Computed values

compound & space group & method & result \\
\hline
rhombohedral In$_7$P$_6$As & R3m & GFN1-xTB (tight binding) & unit cell volume (hexagonal axes, Z = 3) 1126 Å³ \\
hexagonal ScAl$_2$B$_6$ & P6/mmm & TM & unit cell volume 79.31 Å³; number of atoms in the cell 9 \\